DFT results

According to r²SCAN, Dy2PtAl6Si4 in R-3m has an elastic stiffness C11 of 174 GPa, an elastic stiffness C12 of 63.4 GPa, an elastic stiffness C13 of 52.0 GPa, an elastic stiffness C33 of 159 GPa, an elastic stiffness C44 of 56.3 GPa and an elastic stiffness C14 of 12.8 GPa.
According to r²SCAN, Ca5In2P6 in Pbam has an elastic stiffness C44 of 34.9 GPa, an elastic stiffness C55 of 27.7 GPa and an elastic stiffness C66 of 40.8 GPa.
According to r²SCAN, monoclinic ZrTa5C5 in C2/m has an elastic stiffness C46 of 0.5 GPa.
At the r²SCAN level, monoclinic Pd5Se4 in P21/c shows an elastic stiffness C46 of 1.2 GPa.